Crystal; Symmetry; Theory; Remark; Formation energy [eV/atom]; experimental value
AlB2-type LuB2; -; DFT (PBE); -; -0.68; -
PtBiSe; P2_13; r2SCAN meta-GGA; -; -0.39; -
Ru3CaB2; P6/mmm; DFT (PBEsol); -; -0.25; -
Pd2YB2C; I4/mmm; r2SCAN meta-GGA; -; -0.55; -
CuMo; P4/mmm; r2SCAN meta-GGA; -; 0.25; -
SnCsBr2Cl; P2_1/c; r2SCAN+rVV10; -; -1.48; -
TiTaB4; P6/mmm; r2SCAN meta-GGA; -; -0.93; -
KTlS; P21/m; r2SCAN+rVV10; -; -0.88; -
PtBaNaH5; Imm2; r2SCAN meta-GGA; -; -0.55; -
Pt3Cs2Po4; Fmmm; r2SCAN+rVV10; -; -0.52; -
VRe2Si2; I4/mmm; DFT (PBEsol); -; -0.46; -
In2BeTe4; I-4; r2SCAN+rVV10; -; -0.44; -
PbNiLa; I4_1md; r2SCAN meta-GGA; -; -0.45; -
Sr3SbCl3; Pm-3m; HSEsol; -; -2.11; -
Ca2MgCd; P4/mmm; r2SCAN meta-GGA; -; -0.22; -
TaCsF6; Ia-3; r2SCAN meta-GGA; -; -3.52; -
BaO; P63/mmc; r2SCAN+rVV10; -; -2.76; BaO (Fm-3m): formation enthalpy -548 kJ/mol (298.15 K)
Zn2AgHo; Fm-3m; DFT (PBEsol); -; -0.31; -
PtPuLi; P6_3/mmc; DFT (PBE); -; -0.52; -
K3Co2O7P; P1; DFT (PBE); -; -1.66; -
YPbF5; P2_1/m; r2SCAN+rVV10; -; -3.67; -
KPd2Si2; I4/mmm; r2SCAN meta-GGA; -; -0.37; -
Mg8Zr2As3Se7; R-3m; DFT-LDA; -; -1.17; -
Li2GeO3; P-1; r2SCAN meta-GGA; -; -2.11; -
FeMg2Br6; Fm-3m; DFT (PBEsol); doubtful; -0.69; -
CaRb2Br4; I4/mmm; r2SCAN+rVV10; -; -2.12; -
MoP2; P6/mmm; r2SCAN meta-GGA; -; 0.59; -
Sr4GeS5; P21/m; r2SCAN+rVV10; -; -2.03; -
VZrB4; Immm; DFT (PBEsol); -; -0.84; -
AlLuCO; R-3m; r2SCAN meta-GGA; -; -1.88; -
Sc2CO; I41/amd; HSE06+D3; -; -2.17; -
ScAgOBr; Pmmn; r2SCAN+rVV10; -; -2.10; -